Calculations on Be₃Nb₂S₆ (beryllium niobium sulfide) (space group Pm) with DFT (r2SCAN) yield a conventional cell volume (11 atoms) of 176.4 Å³. Calculations on Nb₆RuIr intermetallic (space group Pm3̄) with OFR2 yield a unit cell volume of 134.0 Å³ and a number of formula units Z of 1. Calculations on rock-salt LiBr (space group Fm-3m) with SCAN yield a unit cell volume of 164.7 Å³ and a number of atoms in the cell of 8. With SOGGA, we obtain for CuGe₂Sb₃ (space group Cm) a unit cell volume (12 atoms) of 325.0 Å³. Calculations on Si₄SeS₅O₂ (space group P1) with DFT (PBEsol) yield a unit cell volume (12 atoms) of 247.5 Å³ and a volume per atom of 20.62 Å³. With DFT (r2SCAN), we obtain for Na2Ti3O7 (space group P21/m) a unit cell volume (Z = 2) of 289.4 Å³. With DFT (r2SCAN), we obtain for TiCoSn intermetallic (space group Pnma) a volume of the unit cell (Z = 4) of 202.0 Å³. With hybrid DFT (HSE06), we obtain for Sc₂LiAl₂ intermetallic (space group P4/mbm) a volume of the conventional unit cell of 202.2 Å³ and a number of formula units Z of 2. With DFT (r2SCAN), we obtain for Cs2Na2TeSe (space group P4mm) a unit cell volume (6 atoms) of 222.8 Å³. Calculations on RbKYNbO₅ (space group P4/nmm) with DFT (r2SCAN) yield a volume of the unit cell (18 atoms) of 292.9 Å³ and a volume per atom of 16.27 Å³. With r²SCAN+U, we obtain for NiFe₃O₆ (nickel iron oxide) (space group Pc) a unit cell volume of 198.2 Å³, a number of atoms in the cell of 20 and a volume per atom of 9.910 Å³. With DFT (r2SCAN), we obtain for zinc-blende ZnS a cell volume V of 156.7 Å³ and a number of formula units Z of 4. With DFT (LDA), we obtain for TaPbS₂ (tantalum lead sulfide) (space group P6̄m2) a unit cell volume of 83.42 Å³, a number of formula units Z of 1 and a volume per atom of 20.86 Å³. Calculations on cubic SrF₂ (space group Fm3̄m) with DFT (r2SCAN) yield a volume of the conventional unit cell (12 atoms) of 193.9 Å³. With PET-MAD-S 1.6 (machine-learned potential), we obtain for SrB₂C₂ (space group I4/mcm) a unit cell volume of 235.8 Å³ and a number of formula units Z of 4. With r²SCAN+rVV10, we obtain for Hf₂Ti₃MoN₆ (hafnium titanium molybdenum nitride) (space group P3̄m1) a unit cell volume of 123.0 Å³ and a number of formula units Z of 1. With DFT (PBEsol), we obtain for CoAgAl2 (space group P4/mmm) a cell volume V of 54.50 Å³ and a number of atoms in the cell of 4. With hybrid DFT (HSE06), we obtain for Sc₄AuAg₂Cd intermetallic (space group R3̄m) a unit-cell volume (hexagonal axes, 24 atoms) of 490.8 Å³. Calculations on Ta5C6 (space group P63/mcm) with DFT (PBEsol) yield a unit cell volume (22 atoms) of 257.1 Å³. Calculations on diamond-cubic Ge (space group Fd-3m) with DFT (LDA) yield a unit cell volume (8 atoms) of 182.9 Å³. Calculations on NiRhF₆ (nickel rhodium fluoride) (space group R3̄) with DFT (PBEsol) yield a cell volume (hexagonal axes) of 281.0 Å³ and a number of formula units Z of 3. With DFT (PBE), we obtain for BaPbSr2Hf4O12 (space group I4/mmm) a cell volume V of 574.0 Å³, a number of formula units Z of 2 and a volume per atom of 14.35 Å³. Calculations on BaO₂ (barium oxide) (space group Cmcm) with r²SCAN+rVV10 yield a unit cell volume of 198.1 Å³ and a number of formula units Z of 4. With MACE-MPA-0 (machine-learned potential), we obtain for Hf₃Au₆Zn₂Ga intermetallic (space group Immm) a conventional cell volume (24 atoms) of 431.4 Å³.